Calculated properties

Sn3HfSSe7 (Cm)
functional: DFT-r2SCAN
remark: doubtful: it includes the strain energy of another functional's geometry
enthalpy of formation: -0.7 eV/atom

MgPtSi6 (R-3)
functional: DFT-r2SCAN
enthalpy of formation: -0.2 eV/atom

CsNa2As (Pmmn)
functional: PBEsol+D3
enthalpy of formation: -0.4 eV/atom

Y6Mg23Zn (Fm-3m)
functional: DFT-r2SCAN
enthalpy of formation: -0.1 eV/atom